[r2SCAN + spin-orbit coupling] Tm(HCO2)3 (space group R3m), holes: Seebeck coefficient S at T = 300 K and doping concentration 1e+18 cm⁻³ = 782 μV K⁻¹, Seebeck coefficient S at T = 300 K and doping concentration 1e+19 cm⁻³ = 584 μV K⁻¹, Seebeck coefficient S at T = 300 K and doping concentration 1e+20 cm⁻³ = 385 μV K⁻¹, Seebeck coefficient S at T = 300 K and doping concentration 1e+21 cm⁻³ = 188 μV K⁻¹
[r²SCAN] rhombohedral Li3PrSe3 (space group R-3) (remark: 4f levels left out): energy above hull (E_hull) = 19 meV per atom, ρ = 4.00 g/cm^3
[r2SCAN+D3(BJ)] MgAl2Se4 spinel: average electronic part of the relative permittivity = 6.062, mean long-wavelength refractive index = 2.462, birefringence (ne − no) = 0.000
[r2SCAN shifted to the HSE06 gap] Cs2KBO3 (space group C2): refractive index n (λ → ∞) = 1.66, electronic contribution to the dielectric constant = 2.76, n(589 nm) = 1.68, long-wavelength birefringence = 0.019, birefringence value (Δn) at λ = 589 nm = 0.022, reciprocal dispersive power = 41
[HSE06 + spin-orbit coupling] rhombohedral Ge2TeSe (space group R-3m), valence-band holes: Seebeck coefficient S at T = 900 K and doping concentration 1e+18 cm⁻³ = 155 μV K⁻¹, Seebeck coefficient S at T = 900 K and doping concentration 1e+19 cm⁻³ = 293 μV K⁻¹, Seebeck coefficient S at T = 900 K and doping concentration 1e+20 cm⁻³ = 205 μV K⁻¹, Seebeck coefficient S at T = 900 K and doping concentration 1e+21 cm⁻³ = 105 μV K⁻¹
[r2SCAN+rVV10] Cu2MgSnTe4 (space group I-42m), (101) surface, ending in half a plane of Mg over Te: mean surface energy γ = 0.52 J m⁻², occupied surface-state energy relative to the VBM = 0.22 eV, mean direction-averaged surface stress (tensile positive) = -0.1 N/m
[r²SCAN] orthorhombic Sc4PTe3 (space group Cmmm): CIELAB lightness = 61, a* coordinate in CIELAB color space = 2, CIELAB yellow-blue coordinate b* = 4, CIE 1976 a,b chroma = 4
[r2SCAN+D4] orthorhombic Hf2GeTe2 (space group Pnma): magnetization M = 0.00 Bohr magnetons per atom
[r2SCAN+U] monoclinic CoAsO2Cl (space group P21/m): separation of the two highest valence bands in the VBM spin channel = 0.39 eV
[r²SCAN] tetragonal Ti6CON (space group P42nm): imaginary part of the interband dielectric function at 0.5 eV = 42, imaginary part of the interband dielectric function at 0.75 eV = 33, imaginary part of the interband dielectric function at 1 eV = 27, imaginary part of the interband dielectric function at 1.25 eV = 21, imaginary part of the interband dielectric function at 1.5 eV = 19, imaginary part of the interband dielectric function at 2 eV = 19
[PBEsol+DMFT] monoclinic Mg3Pt6CoNi2 (space group C2/m): largest screened d-shell local moment in the paramagnetic phase = 1.757 μB, highest instantaneous on-site magnetic moment of the d electrons = 1.955 μB
[GGA-PBEsol] monoclinic LiAs3O8 (space group C2/m) (remark: doubtful: two programs disagree under PBEsol): theoretical band-gap energy = 1.81 eV
[WC] RbAlTe2 (space group I4/mcm): theoretical band-gap energy = 1.83 eV
[r²SCAN] monoclinic Sr2Zn2As3 (space group C2/m), T/K = 300: ω at 50% κph accumulation (100 nm grains) = 54 cm-1, ω at 90% κph accumulation (100 nm grains) = 119 cm-1
[r²SCAN] trigonal HfZr3Bi2As2 (space group P3m1): ΔHf = -0.91 eV per atom
[HSE] tetragonal URh2Ge2 (space group P4/nmm), (100) surface plane, 4.1 Å thick film (remark: not the ground state; doubtful: it includes the strain energy of another functional's geometry): surface energy σ = 1.42 J m⁻²